Calculated properties

1. RuSiAsP (space group Pnma): r²SCAN total spin moment per formula unit 0.00 μB
2. BaSbF5 (space group P4/nmm, No. 129): r2SCAN+rVV10 magnetic moment 0.00 μB/formula unit
3. Li4Mn3AlO8 (space group C2, No. 5): PBE+U (remark: another spin order may be lower) total magnetic moment per formula unit 4.0 μB
4. CeTe3 (cerium tritelluride) (space group Cmcm, No. 63): PBE+D3(BJ) (remark: other calculations of this phase find no net moment) magnetic moment 0.67 μB/formula unit
5. HfTaB3 (space group Cmcm, No. 63): r²SCAN total magnetic moment 0.00 μB/formula unit
6. VFeCoRh (space group Pmmm, No. 47): MVS (remark: doubtful; another spin order may be lower) total magnetic moment 2.71 μB/formula unit
7. La2ZnVO6 (space group R-3, No. 148): PBE+U (remark: another spin order may be lower) total magnetic moment 1.0 μB per formula unit
8. ReBe5 (space group F-43m): r²SCAN net moment 0.00 μB/formula unit